{"compound": "rhombohedral InGaAsP", "space_group": "R3m, rhombohedral", "method": "r2SCAN+rVV10", "energy of formation [eV/atom]": -0.35}
{"compound": "monoclinic Ca2CuGa", "space_group": "P2_1/m, monoclinic", "method": "r2SCAN", "reflectance (450 nm) [%]": 57, "reflectance (550 nm) [%]": 61, "reflectance (633 nm) [%]": 66, "reflectance (650 nm) [%]": 67}
{"compound": "cubic Mn2FeSi", "space_group": "F-43m, cubic", "method": "PBEsol+SOC", "remark": "not the ground state; doubtful", "net moment [μB/atom]": 0.50}
{"compound": "monoclinic Tl2AgRuCl6", "space_group": "C2/m, monoclinic", "method": "r2SCAN+rVV10", "mean Bader basin volume (Tl) [Å³]": 30.4, "mean Bader basin volume (Ag) [Å³]": 18.8, "mean Bader basin volume (Ru) [Å³]": 13.2, "mean Bader basin volume (Cl) [Å³]": 25.8}